formula; symmetry; theory; N(E) within ~0.4 eV of E_F [states/eV per atom]
Ga3N2As; P3m1, No. 156; r2SCAN-L; 0.092